Computed values

Hf4TaN5 (I4/m)
functional: r2SCAN meta-GGA
shear modulus μ: 159 GPa
Young's modulus E: 405 GPa